Calculated properties

Formula, Space group, System, Method, Frequency below which phonons contribute 50% of κL [cm-1], Frequency below which phonons contribute 90% of κL [cm-1]
TlFeBr₃, "Pnma, #62", absolute temperature 300 K, r2SCAN+U+rVV10, 23, 99